Computed values

PET-OMAD-S+D3(BJ) (machine-learned potential) gives Cd2SbVAs4 [Pmm2, #25] a unit cell volume of 201.3 Å³ and a number of formula units Z of 1.
GGA-PBEsol gives L21 MnFe2Si a unit cell volume (Z = 4) of 168.2 Å³.
r²SCAN+rVV10 predicts that Ga2Cr7Te16 [R-3m, #166] has a unit cell volume (hexagonal axes, Z = 3) of 2038 Å³.
MACE-MPA-0 (machine-learned potential) predicts that NbIr7 [Fm-3m] has a unit cell volume (Z = 4) of 472.8 Å³ and a volume per atom of 14.78 Å³.